First-principles data

According to PBEsol, Al2ZnLi2O5 (P21) has a cell volume V (Z = 2) of 208.4 Å³ and a volume per atom of 10.42 Å³.
According to PBEsol, Sn2FeLiO6 (C2/c) (remark: not the ground state) has a volume of the unit cell of 484.3 Å³ and a number of formula units Z of 4.
At the r²SCAN+rVV10 level, SnLa2O2 (I4/mmm) shows a volume of the unit cell of 235.8 Å³ and a number of formula units Z of 2.
According to SevenNet-0 (machine-learned potential), Hf2RhAu3 (P4mm) has a cell volume of 108.8 Å³, a number of atoms in the cell of 6 and a volume per atom of 18.14 Å³.
According to r2SCAN, Co2YGe2 (I4/mmm) has a unit-cell volume (Z = 2) of 155.2 Å³ and a volume per atom of 15.52 Å³.
At the HSE06 level, HfRh10Ge5 (Pm) shows a conventional cell volume (Z = 1) of 226.7 Å³.
According to PET-OMat-S+D3(BJ) (machine-learned potential), Al4Se3S3 (Cm) has a unit-cell volume of 418.8 Å³ and a number of formula units Z of 2.
According to r2SCAN, Ba2Zn(PO4)2 (C2/m) has a volume of the conventional unit cell of 420.7 Å³ and a number of formula units Z of 2.
At the PBE level, SnNbPb2O6 (P4/mmm) shows a unit cell volume (10 atoms) of 141.3 Å³.
At the MACE-MPA-0 (machine-learned potential) level, Al2Ga3Sb5 (C2) shows a unit-cell volume of 596.5 Å³ and a number of formula units Z of 2.
According to r2SCAN, Pt4Sn (Cmmm) has a cell volume V of 322.0 Å³, a number of formula units Z of 4 and a volume per atom of 16.10 Å³.
At the PBEsol level, W3Ti2CN4 (P3m1) shows a volume of the conventional unit cell of 98.99 Å³, a number of atoms in the cell of 10 and a volume per atom of 9.899 Å³.
At the r²SCANh level, B6O (R-3m) shows a volume of the conventional unit cell (hexagonal axes, 42 atoms) of 305.3 Å³ and a volume per atom of 7.270 Å³.
According to PBE, Au7K8 (Pm-3m) has a cell volume V of 521.1 Å³ and a number of formula units Z of 1.
At the PBEsol level, AlIn2Sb3 (Imm2) shows a unit cell volume of 392.5 Å³, a number of atoms in the cell of 12 and a volume per atom of 32.71 Å³.
According to PBEsol, Co2Ni2Mo3Ta (Fmm2) has a volume of the unit cell of 412.1 Å³, a number of atoms in the cell of 32 and a volume per atom of 12.88 Å³.
According to MACE-MPA-0 (machine-learned potential), Cs6OI4 (R-3c) has a cell volume V (hexagonal axes) of 3401 Å³, a number of atoms in the cell of 66 and a volume per atom of 51.53 Å³.
At the r²SCAN+rVV10 level, Pb3Sb8 (R-3m) shows a volume of the conventional unit cell (hexagonal axes, 33 atoms) of 1036 Å³.
According to HSE06, TlAsF4 (P21/m) has a unit cell volume (Z = 2) of 266.2 Å³ and a volume per atom of 22.18 Å³.
According to r2SCAN, SnInNi3S2 (R-3m) has a volume of the unit cell (hexagonal axes) of 336.4 Å³ and a number of atoms in the cell of 21.
According to r2SCAN, La2MnPd9 (P4/mmm) has a unit cell volume of 208.4 Å³ and a number of formula units Z of 1.
At the MACE-MPA-0+D3(BJ) (machine-learned potential) level, HgZn5S6 (Pm) shows a cell volume of 245.7 Å³, a number of formula units Z of 1 and a volume per atom of 20.48 Å³.
At the PBEsol level, K5CoSeO2 (P4/mmm) shows a cell volume (9 atoms) of 241.0 Å³ and a volume per atom of 26.77 Å³.
At the LDA level, NiAs-type NbS shows a unit-cell volume (4 atoms) of 59.68 Å³.